First-principles data

HSE06+BSE gives Cs2FeCdC6N6 [Fm-3m] (at 8 GPa) a spectral position of the lowest-energy bright exciton of 5.147 eV and a n_BSE(589 nm) of 1.829.

HSE06+BSE predicts that C10H14O4Pt [P-1, #2] has a spectral position of the lowest-energy bright exciton of 2.886 eV.

HSE06+BSE gives sodium zinc iridium hydride (NaZnIrH6) [F-43m, #216] a spectral position of the lowest-energy bright exciton of 4.242 eV and a n_BSE(589 nm) of 2.522.

HSE06+BSE gives LiCoC4O4 [P-43m] (at 8 GPa) a spectral position of the lowest-energy bright exciton of 3.234 eV and a n_BSE(589 nm) of 1.875.

HSE06+BSE predicts that rubidium cobalt oxide (RbCoO2) [P63/mmc, #194] has a spectral position of the lowest-energy bright exciton of 3.595 eV.